First-principles data

When hexagonal CeIBr [P63/mmc, No. 194] is calculated with r2SCAN+rVV10, the E_above_hull is 39 meV per atom, the atomisation energy per atom is 4.15 eV/atom, the DOS at E_F is 0.30 per eV per atom, the unrenormalized Sommerfeld coefficient γ_0 is 2.13 mJ/(mol K²) and the ρ_calc is 5.32 g/cc. When rhombohedral CuAu4Ga2 [R-3m, No. 166] is calculated with DFT-r2SCAN, the E_above_hull is 44 meV per atom, the atomisation energy per atom is 3.43 eV/atom, the DOS at E_F is 0.30 per eV per atom, the unrenormalized Sommerfeld coefficient γ_0 is 4.97 mJ/(mol K²), the ρ_calc is 13.96 g/cc and the formation enthalpy with spin-orbit coupling is -0.111 eV/atom.